First-principles data

PET-MAD-S 1.6 (machine-learned potential) run on trigonal TaGeSi [P3₂12] finished: unit cell volume (Z = 3) = 135.4 Å³
r2SCAN+rVV10 run on trigonal BiCsF₄ [P-3m1] finished: unit cell volume = 233.3 Å³, number of formula units Z = 2, volume per atom = 19.44 Å³
GGA-PBEsol run on orthorhombic Zn₅S₃Se₂ [Imm2] finished: unit cell volume = 407.8 Å³, number of formula units Z = 2
MACE-MPA-0 (machine-learned potential) run on Mn4C5 [I4/m] finished: unit cell volume = 149.4 Å³, number of formula units Z = 2, volume per atom = 8.300 Å³